With r2SCAN, we obtain for Ca2RhZn (Amm2) a D(EF) of 0.41 per eV per atom.
Calculations on AlFe4Nb (F-43m, #216) with r2SCAN yield a D(EF) of 0.49 per eV per atom.
With r2SCAN, we obtain for AlAg2Mg3Y3 (P-62m, #189) a D(EF) of 0.65 per eV per atom.
Calculations on CrRh2 (Cmcm) with r2SCAN yield a D(EF) of 0.88 per eV per atom.
With r2SCAN, we obtain for Ca2Zn2Sn (Cmmm) a D(EF) of 0.38 per eV per atom.
Calculations on Rh9NiMn2 (P4/mmm, #123) with r2SCAN yield a D(EF) of 1.08 per eV per atom.
Calculations on Rh2LaB (P6222, #180) with r2SCAN yield a D(EF) of 0.44 per eV per atom.
Calculations on In2Pd2Sr (C2/m, #12) with r2SCAN yield a D(EF) of 0.46 per eV per atom.